{"formula": "Sc2Pt4SnSi", "sg": "No. 38", "xc": "r2SCAN meta-GGA", "NN Pt–Si separation [Å]": 2.49, "NN Pt–Sn separation [Å]": 2.63, "NN Sc–Pt separation [Å]": 2.87}
{"formula": "LiSrSbS3", "sg": "No. 14", "xc": "r2SCAN meta-GGA", "NN Sb–S separation [Å]": 2.43, "NN Li–S separation [Å]": 2.57, "NN Sr–S separation [Å]": 2.98}
{"formula": "Pd2Pt5Ag", "sg": "No. 55", "xc": "r2SCAN meta-GGA", "NN Pd–Ag separation [Å]": 2.75, "NN Pd–Pt separation [Å]": 2.75, "shortest Pt–Pt bond length [Å]": 2.75}
{"formula": "NiMn2Te4", "sg": "No. 12", "xc": "r2SCAN meta-GGA", "NN Ni–Te separation [Å]": 2.72, "NN Mn–Te separation [Å]": 2.75}
{"formula": "C18H36F6N4NiO6S4", "sg": "P-1", "xc": "r²SCAN+rVV10", "NN N–Ni separation [Å]": 1.93}
{"formula": "BaMnO3", "sg": "P63cm", "xc": "r²SCAN+U", "NN Mn–O separation [Å]": 1.90, "NN Ba–O separation [Å]": 2.82}
{"formula": "Y2RuGa2", "sg": "No. 12", "xc": "r2SCAN meta-GGA", "NN Ru–Ga separation [Å]": 2.48, "shortest Ga–Ga bond length [Å]": 2.59, "NN Y–Ga separation [Å]": 2.98, "NN Y–Ru separation [Å]": 3.01}
{"formula": "YTiAl4", "sg": "No. 216", "xc": "r2SCAN meta-GGA", "shortest Al–Al bond length [Å]": 2.67, "NN Ti–Al separation [Å]": 3.14, "NN Y–Al separation [Å]": 3.15}